[r2SCAN] trigonal SrPtPoO6 in P312: energy above the convex hull = 0.0 meV per atom, cohesive energy (E_coh) = 4.33 eV per atom, theoretical density = 7.23 g/cm³, formation enthalpy with spin-orbit coupling = -1.300 eV per atom
[r²SCAN+U ΔSCF, scaled to measurement] monoclinic Sr2Sc2O5 in C2/m: estimated energy of the first Ce³⁺ 4f–5d absorption band = 2.93 eV
[r2SCAN] tetragonal Sc2Cu2In in P4/mbm: E_f = -0.4 eV per atom
[r2SCAN] monoclinic Ca3NbO6 in P2_1 (remark: the magnetic order is undecided): max. atomic moment = 0.54 Bohr magnetons, saturation magnetization = 0.09 T, energy of the lowest non-ferromagnetic order relative to the ferromagnetic state = 0.0 meV per magnetic atom
[r²SCAN shifted to the HSE06 gap] monoclinic Na2MnZr2S6 in C2/m: calculated absorption edge offset above Eg = 0.17 eV, E_onset (direct absorption, α = 10/μm) = 2.55 eV, α_direct at λ = 589 nm = 0.11 per μm, maximum theoretical PV efficiency for a 0.5-micrometer-thick absorber (direct absorption only) = 17.4 %
[HSE06] orthorhombic Cd4SnS5 in Imm2: calculated band-gap energy = 2.0 eV
[r2SCAN] rhombohedral Au3In3Sb in R-3: reflectivity (450 nm) = 76 %, reflectivity (550 nm) = 76 %, reflectivity (633 nm) = 78 %, reflectivity (650 nm) = 78 %
[MS-B86bl] Y2TeS in P63/mmc, Se substituting for S, 1 in 8 (remark: doubtful: it includes the strain energy of another functional's geometry): substitution energy = 0.5 eV
[PBEsol] Ag2SiSe3 in P21/c (remark: without LO-TO splitting): ω_max(Γ) = 446 1/cm
[r²SCANh] pyrite-type MnS2: calculated direct band gap = 2.27 eV
[r2SCAN] trigonal Co2AlIn in P-3m1 (remark: doubtful: the cells may be in different spin or electronic states, so their differences needn't come from the stated change): D(E) averaged from about 0.4 eV below to about 0.4 eV above EF = 0.463 states/eV per atom, DOS spin polarization near EF = -7.55 %, maximum site-projected spin moment = 1.015 Bohr magnetons
[r²SCAN+rVV10] Y5GaSe5 in C2/m: real dielectric function ε1(633 nm) = 5.5, imaginary part of the dielectric function at 633 nm = 4.5
[r²SCAN with HSE06 band edges] hexagonal Ca3Ge4 in P6_3/m, Ga(Ge), Wyckoff position 6h (0.37, 0.06, 0.25), at the chemical potential limit most favourable to the defect: E_f(q = +1, EF = E_VBM) = 0.50 eV, E_f(q = 0, EF = E_VBM) = 0.40 eV, E_f(q = -1, EF = E_VBM) = 0.73 eV
[r2SCAN] NbV2S in Cmcm, (100) surface, ending in NbV2S over NbV2S: half the trace of the surface stress tensor (tensile positive) = 1.4 N/m
[r²SCAN+rVV10] monoclinic In6GaBi2 in C2/m: calculated band-gap energy = 0.0 eV
[r²SCAN with spin-orbit coupling] Bi2PoTeSe in R-3m: electronic band gap (r2SCAN meta-GGA, SOC included) = 0.00 eV
[r2SCAN] TiAl5 in Cmmm: density of electronic states at εF = 0.66 per eV per atom
[r2SCAN] tetragonal Zn5TeSe4 in I-4m2: maximum directional lattice thermal conductivity at 300 K from the Boltzmann transport equation with r2SCAN = 12.89 W/(m K)
[r2SCAN] rhombohedral Sr2CaPd7B2 in R-3m: Ca quadrupolar coupling magnitude = 3.95 MHz, maximum calcium nuclear quadrupole resonance (NQR) frequency = 0.846 MHz, Vzz(B) = -0.55 ×10²¹ V/m², EFG asymmetry (B) = 0.00, B quadrupolar coupling magnitude = 0.537 MHz, maximum boron nuclear quadrupole resonance (NQR) frequency = 0.268 MHz
[r2SCAN] tetragonal Zr5Fe4Pd in P4/mmm: ωp = 3.69 eV, root-mean-square Fermi velocity = 3.41 ×10⁵ m/s, ρ0λ product = 14.6 ×10⁻¹⁶ Ω m², smallest principal plasma frequency = 2.00 eV, ħω_p (max) = 4.30 eV, resistivity × MFP along the best axis = 11.0 ×10⁻¹⁶ Ω m²
[r²SCAN+rVV10 with HSE06 band edges] P42/mnm MoO2(100) on P2/c ScTaO4(11-1), fit 2 (remark: this method failed a lab check: a barrier's change between two metals on one substrate): Ec − EF at the interface = 2.88 eV, EF − Ev at the interface = 2.91 eV
[r²SCAN+rVV10] epitaxial SrHfO3 deposited on Ge (001), with 6 added O atoms (remark: an idealized interface; not checked against measurements): reciprocal of the frozen-ion interface capacitance per unit area = 5.2 m²/F, added EOT (electronic response only) = 1.8 Å
[PBEsol+DMFT] orthorhombic RhAsS in Pmn2_1: max. long-lived d moment (PM state) = 0.043 Bohr magnetons, largest instantaneous d-electron local moment = 1.178 Bohr magnetons
[r2SCAN] tetragonal NbV2Ga in P4/mmm: real dielectric function ε1(633 nm) = 11, imaginary part of the dielectric function at 633 nm = 30